## LaFe5P3 [Cmcm]
DFT (PBEsol) results
conventional cell volume (Z = 4): 471.2 Å³